Computed values

According to r²SCAN, orthorhombic Au3Ag2La2 (space group Cmcm) has a R at λ = 450 nm of 44 %, a R at λ = 550 nm of 55 %, a R at λ = 633 nm of 62 % and a R at λ = 650 nm of 62 %.
At the r²SCAN level, tetragonal Sn2GaMgSr (space group I-4m2) shows a R at λ = 450 nm of 55 %, a R at λ = 550 nm of 54 %, a R at λ = 633 nm of 54 % and a R at λ = 650 nm of 53 %.
According to r²SCAN, monoclinic Rh2BaAs2 (space group C2/c) has a R at λ = 450 nm of 42 %, a R at λ = 550 nm of 46 %, a R at λ = 633 nm of 48 % and a R at λ = 650 nm of 48 %.
At the r2SCAN+rVV10 level, orthorhombic In2Eu3P4 (space group Pnnm) shows a R at λ = 450 nm of 37 %, a R at λ = 550 nm of 31 %, a R at λ = 633 nm of 29 % and a R at λ = 650 nm of 29 %.